Calculated properties

PaTaVO₆ (space group P-31c, trigonal)
functional: r2SCAN+U shifted to the HSE06 gap
refractive index at 589 nm (across c): 2.42
refractive index at 589 nm (along c): 2.19

Mg₃Ni₂In₂ (space group R-3m, rhombohedral)
functional: LDA
density of states within about 0.2 eV of the Fermi level: 0.331 states/eV per atom